First-principles data

At the r2SCAN, against HSE06's band edges level, K_Ba in Ba2MgH2S2 in I4/mmm shows a defect's donor level, below the conduction-band bottom of 1.90 eV, a defect's acceptor level, above the valence-band top of 1.51 eV and a defect's deepest level, from the nearer band edge of 1.51 eV.
At the r2SCAN+rVV10 shifted to the HSE06 gap level, CuInNpSe3 in Cmcm shows a refractive index at long wavelengths of 3.22, an electronic permittivity of 10.3, a refractive index at 589 nm of 3.19, a birefringence at long wavelengths of 0.208, a birefringence at 589 nm of 0.486 and an onset of direct absorption at 1 per μm of 1.13 eV.
According to DFT-r2SCAN, cadmium selenate in Pmn21 (at 300 K) has a median free path (heat carriers) of 9.1 nm, a median speed (heat carriers) of 2.0 km/s and a median lifetime (heat carriers) of 5.6 ps.
At the DFT-r2SCAN level, Ti5Ta2Al2 in C2/m (remark: metallic, and in good metals electrons carry most of the heat) shows a bulk over shear modulus of 2.50, a longitudinal sound speed of 5.29 km/s, a transverse sound speed of 2.70 km/s, a mean sound speed of 3.03 km/s, a Debye temperature of 351 K and a minimum lattice thermal conductivity of 0.90 W/(m K).